Computed values

r²SCAN run on cubic O8 Sn1 Sr6 (Fm-3m, #225) finished: mean coefficient of linear thermal expansion at 100 K = 5.1 ×10⁻⁶ K⁻¹, mean coefficient of linear thermal expansion at 200 K = 9.0 ×10⁻⁶ K⁻¹, mean coefficient of linear thermal expansion at 300 K = 10.4 ×10⁻⁶ K⁻¹, mean coefficient of linear thermal expansion at 400 K = 11.0 ×10⁻⁶ K⁻¹, mean coefficient of linear thermal expansion at 500 K = 11.3 ×10⁻⁶ K⁻¹, mean coefficient of linear thermal expansion at 700 K = 11.6 ×10⁻⁶ K⁻¹